tetragonal AgYGe2 in P4/mmm by r2SCAN -> quadrupole coupling size (Ge) 68.6 MHz, highest NQR line (Ge) 11.1 MHz
MgZn6Ga8 in R-3 by r2SCAN -> quadrupole coupling size (Zn) 7.90 MHz, highest NQR line (Zn) 2.17 MHz
CaLa2MgCo in P4/mmm by r2SCAN -> quadrupole coupling size (La) 30.3 MHz, highest NQR line (La) 6.15 MHz, field gradient Vzz (Mg) -3.12 ×10²¹ V/m², field gradient's asymmetry (Mg) 0.00, quadrupole coupling size (Mg) 15.0 MHz, highest NQR line (Mg) 4.50 MHz
monoclinic GeB2F8 in C2/m by r2SCAN+rVV10 -> quadrupole coupling size (B) 0.296 MHz, highest NQR line (B) 0.151 MHz